DFT (r2SCAN) gives a (110)-oriented dittmarite-type KMgPO4·H2O surface (H termination above O and O, from the bulk band edges) a surface EA of 0.39 eV.
hybrid DFT (HSE06) gives a (010)-oriented surface of barium dichromate (BaCr2O7) [C2/c, #15] (2 O termination above 2 O and Cr2O2, from the bulk band edges) a surface EA of 5.26 eV.
sX-LDA gives a (110)-oriented MgCd2Te3 surface [Cmc2_1, #36] (9.0 Å film) a surface EA of 3.78 eV.
hybrid DFT (HSE06) predicts that a (110)-oriented NaCl-type barium monoselenide surface (BaSe termination above BaSe, from the bulk band edges) has a surface EA of 2.07 eV. In the lab, BaSe (cubic, Fm-3m) shows a surface electron affinity of 0.95 eV (298 K).
DFT (r2SCAN) gives a (101)-oriented Bi2Cu2O2TeSe surface [P4mm, #99] (Bi termination above O, from the bulk band edges) a surface EA of 3.57 eV.
DFT (r2SCAN) predicts that a (001)-oriented Ti2Pt2AlSb surface [I-42d, #122] (Ti2AlSb termination above 2 Pt, from the bulk band edges) has a surface EA of 3.57 eV.
DFT (r2SCAN) predicts that a (100)-oriented Sr2ZnHfS5 surface [Cmc2_1, #36] (Sr2ZnHfS5 termination above Sr2ZnHfS5, from the bulk band edges) has a surface EA of 3.88 eV.
hybrid DFT (HSE06) predicts that the (101) surface of AgAl5Se8 [P-42m] (ending in Se over Se and 2 Al, from the bulk band edges) has a surface EA of 3.85 eV.
HSE12s gives a (11-20)-oriented KRhF6 surface [R-3, #148] (11.2 Å film) a surface EA of 8.25 eV.
DFT (LDA) gives a (010)-oriented Zn2HfO4 surface [Pbam, #55] (9.6 Å film) a surface EA of 3.52 eV.
rev-vdW-DF2 predicts that a neutral Te vacancy in a sheet of SnTeS4 (36-atom cell) has an EA of 6.28 eV.
DFT (r2SCAN) gives a (100)-oriented Hf3SiO8 surface [P-43m, #215] (2 O termination above 2 Hf, from the bulk band edges) a surface EA of 3.24 eV.
DFT (r2SCAN) gives a (110)-oriented ordered Cs0.2Rb0.8Br surface [I4/mmm, #139] (13.9 Å film) a surface EA of 1.13 eV.
DFT (r2SCAN) predicts that a (100)-oriented ordered Cd0.25Zn0.75Se surface [P-43m, #215] (half a layer of Zn termination above 2 Se, from the bulk band edges) has a surface EA of 4.10 eV.
optB88-vdW gives a (100)-oriented YAlN2 surface [Pna2_1, #33] (11.9 Å film) a surface EA of 1.56 eV.
r2SCAN+U gives the (110) surface of MnTi2O4 [I41/a] (ending in half a plane of Mn over O, from the bulk band edges) a surface EA of 3.18 eV.
DFT (r2SCAN) gives the (110) surface of Cu2InAlS4 [I-4] (ending in S over CuAl, from the bulk band edges) a surface EA of 4.32 eV.
DFT (r2SCAN) predicts that a (101)-oriented AgCuHgSiS4 surface [I-4, #82] (half a layer of Hg termination above S, from the bulk band edges) has a surface EA of 4.72 eV.
hybrid DFT (HSE06) gives the (111) surface of La3Si6N11 [P4bm] (ending in half a plane of N over La, from the bulk band edges) a surface EA of 1.82 eV.
hybrid DFT (HSE06) gives a (001)-oriented Bi2Si2O7 surface [C2/m, #12] (half a layer of Bi termination above 3 O, from the bulk band edges) a surface EA of 0.96 eV.
hybrid DFT (HSE06) gives a (001)-oriented C14H14Cl2N4Pb surface [P2/c, #13] (H termination above C, NH, C (out of CCl), 2 H, CH, C, H, C, H, CN, C, C, CN, H, C, H, C, CH, 2 H, CCl, NH, C, H, Pb, H, C, NH, CCl and 2 H, from the bulk band edges) a surface EA of 3.54 eV.
DFT-PBEsol predicts that the (100) surface of Na2HgSnSe4 [I-4] (16.8 Å film) has a surface EA of 4.38 eV.
DFT (r2SCAN) predicts that a (001)-oriented ordered Sr0.8Ca0.2O surface [I4/m, #87] (10.1 Å film) has a surface EA of 0.80 eV.
r2SCAN+rVV10 gives a (11-1)-oriented Cu2Ga2Te3Se surface [C2, #5] (GaTe termination above CuTe, from the bulk band edges) a surface EA of 4.18 eV.
DFT (r2SCAN) gives the (110) surface of Mg2CdZnS4 [I-42m] (ending in S over 2 Mg, from the bulk band edges) a surface EA of 3.44 eV.
r2SCAN+U gives a (111)-oriented ScWO4 surface [Cmmm, #65] (2 O termination above ScW, from the bulk band edges) a surface EA of 3.82 eV.
hybrid DFT (HSE06) predicts that the (11-20) surface of CdAlSbS [R3m] (6.4 Å film) has a surface EA of 3.95 eV.
hybrid DFT (HSE06) predicts that a (10-11)-oriented SrIr2P2 surface [P3_221, #154] (half a layer of SrIr termination above P, from the bulk band edges) has a surface EA of 3.24 eV.
hybrid DFT (HSE06) gives the (132) surface of Mg2CdS3 [Fdd2] (ending in Mg2CdS3 over Mg2CdS3, from the bulk band edges) a surface EA of 3.47 eV.
hybrid DFT (HSE06) predicts that a (100)-oriented zinc orthosilicate phase III surface (Zn2O2 termination above O, from the bulk band edges) has a surface EA of 3.23 eV.
r2SCAN+rVV10 gives a (001)-oriented AsSe2 surface [C2, #5] (Se termination above AsSe, from the bulk band edges) a surface EA of 3.91 eV.
DFT (r2SCAN) gives a (100)-oriented SnRuTe surface [P2_1/c, #14] (Sn termination above Ru, from the bulk band edges) a surface EA of 4.16 eV.